We ran r²SCAN, against HSE06's band edges on interstitial ruthenium ($\mathrm{Ru_{i}}$) in thorium molybdate (ThMo$_{2}$O$_{8}$) [P2$_{1}$/c] and found that its donor energy level below the bottom of the conduction band is 1.57 eV, its E$_{A}$ − E$_{V}$ is 4.67 eV and its depth ΔE of the deepest defect level from the closer of E$_{c}$ and E$_{v}$ is 2.01 eV.
We ran r²SCAN, against HSE06's band edges on interstitial chlorine ($\mathrm{Cl_{i}}$) in HfZn$_{2}$O$_{4}$ [C2/m] and found that its donor energy level below the bottom of the conduction band is 2.90 eV, its E$_{A}$ − E$_{V}$ is 1.66 eV and its depth ΔE of the deepest defect level from the closer of E$_{c}$ and E$_{v}$ is 1.66 eV.
We ran r²SCAN+rVV10, against HSE06's band edges on lithium on the zinc site ($\mathrm{Li_{Zn}}$) in Zn$_{5}$Te$_{4}$Se [P3m1] and found that its donor energy level below the bottom of the conduction band is 1.47 eV.
When interstitial gallium ($\mathrm{Ga_{i}}$) in bismuth(III) selenide (Bi$_{2}$Se$_{3}$) [C2/m] is calculated with a hydrogen-like model (on r²SCAN+rVV10's band mass) (remark: a hydrogen-like estimate), the donor energy level below the bottom of the conduction band is 0.00 eV.
When interstitial magnesium ($\mathrm{Mg_{i}}$) in Sn$_{3}$GeO$_{5}$ [P2$_{1}$] is calculated with r²SCAN, against HSE06's band edges, the donor energy level below the bottom of the conduction band is 1.09 eV and the depth ΔE of the deepest defect level from the closer of E$_{c}$ and E$_{v}$ is 1.09 eV.
We ran a hydrogen-like model (on r²SCAN's band mass) on interstitial sodium ($\mathrm{Na_{i}}$) in GaZn$_{2}$O$_{2}$N [Cmc2$_{1}$] (remark: a hydrogen-like estimate) and found that its donor energy level below the bottom of the conduction band is 0.03 eV and its depth ΔE of the deepest defect level from the closer of E$_{c}$ and E$_{v}$ is 0.03 eV.